Simulation summary

Q: What does r²SCAN give for Al5 Ca2 Cu5(010) (space group Pmmm) (terminated by 2 Al, with CaCu₃ beneath)?
A: The work function is 4.17 eV.

Task: estimate the r²SCAN-L result for a film with its surfaces parallel to the (100) planes of Ge1 S5 Sc5 (~11 Å thick, indexed on the ordered crystal's axes).
Answer: work function 3.57 eV

Task: estimate the r²SCAN result for a film with its surfaces parallel to the (010) planes of Ca2 Cd1 Pt2 (≈9 Å thick, Pt → Ni substitution at the outermost Pt sites).
Answer: work function 3.28 eV

Q: What does r²SCAN+rVV10 give for the (105) surface of La5AuSe4 (space group Immm) (ending in La5AuSe4 over La5AuSe4)?
A: The work function is 2.62 eV.